{"formula": "FeLa₆Ge₂S₁₄", "sg": "P3, No. 143", "xc": "DFT-r2SCAN", "electric field gradient (EFG) V_zz at iron nuclei [×10²¹ V/m²]": 15.2, "iron electric field gradient (EFG) asymmetry parameter": 0.18}
{"formula": "CuBr(110)/InGaP₂(112) [zincblende (110)] heterojunction, lattice match 2", "xc": "r2SCAN+rVV10 with HSE06 band edges", "remark": "not checked against measurements", "valence band lineup (CuBr measured from InGaP₂) [eV]": -0.21, "conduction band lineup (CuBr measured from InGaP₂) [eV]": 0.20}